Computed values

Crystal, Symmetry, Functional, Remark, Result
CSi7, P-43m, optB88-vdW, -, unit-cell volume (8 atoms) 140.0 Å³
NbCoSi, F-43m, PET-OMAD-S (machine-learned potential), -, unit cell volume (12 atoms) 172.9 Å³; volume per atom 14.41 Å³
TmCrTeO₆, P-31c, r²SCAN+rVV10, -, unit cell volume 212.6 Å³; number of formula units Z 2; volume per atom 11.81 Å³
TiReSe₂Te₂, C2/m, r²SCAN+D3(BJ), -, conventional cell volume (24 atoms) 558.5 Å³; volume per atom 23.27 Å³
MgCu₄In, F-43m, DFT (PBEsol), -, volume of the conventional unit cell 337.0 Å³; number of formula units Z 4; volume per atom 14.04 Å³
AgAu₃V₄O₁₆, P-1, r2SCAN meta-GGA, -, cell volume V 369.4 Å³; number of formula units Z 1
BiCuO₂, C2/m, r2SCAN meta-GGA, -, volume of the conventional unit cell (Z = 4) 275.0 Å³
LaYPd2, Fm-3m, DFT (PBEsol), -, cell volume (16 atoms) 356.8 Å³; volume per atom 22.30 Å³
Mo₂NiAl₃, R-3m, PET-OMat-S (machine-learned potential), -, "unit cell volume (hexagonal axes, Z = 3) 252.4 Å³"
MnLi, Pm-3m, DFT (PBEsol), not the ground state, conventional cell volume (2 atoms) 27.69 Å³
AuNi₃Sn₄, Pmma, DFT (PBEsol), -, unit cell volume (Z = 2) 289.7 Å³
Ba₂Sr₂SbBr₅, Immm, r²SCAN+D3(BJ)-ATM, -, volume of the conventional unit cell (Z = 2) 765.0 Å³
Mg₂PdCu₃, P6₃/mmc, r2SCAN meta-GGA, -, unit cell volume (12 atoms) 176.4 Å³; volume per atom 14.70 Å³
TiCoZn₂, F-43m, r2SCAN meta-GGA, -, unit cell volume 214.1 Å³; number of atoms in the cell 16
BaSrIr4, F-43m, DFT (PBE), -, conventional cell volume 480.0 Å³; number of formula units Z 4
SnGePt2O8, Immm, SevenNet-0 (machine-learned potential), -, unit-cell volume (24 atoms) 274.4 Å³
CrFe₅Zn₂, I4/mmm, rVV10, doubtful, volume of the conventional unit cell 189.3 Å³; number of formula units Z 2; volume per atom 11.83 Å³
Ti₆Ru₅Ir, Immm, r2SCAN meta-GGA, -, volume of the unit cell 346.8 Å³; number of atoms in the cell 24
SrCu₃O₄, Cmmm, DFT (PBEsol), doubtful, cell volume (16 atoms) 210.3 Å³
V₂MoZn, P4/mmm, r2SCAN meta-GGA, -, unit cell volume (Z = 1) 56.60 Å³
Ba3Ca4, I4/mmm, DFT (PBEsol), -, cell volume (Z = 2) 667.3 Å³; volume per atom 47.67 Å³
anatase HfO₂, -, MACE-MPA-0 (machine-learned potential), -, cell volume (Z = 4) 171.0 Å³
YSc₃Rh₄Te₄, P-43m, mBEEF, -, unit cell volume (Z = 1) 249.8 Å³
w-BN, P63mc, PET-OMat-S (machine-learned potential), -, cell volume V (Z = 2) 23.85 Å³; volume per atom 5.963 Å³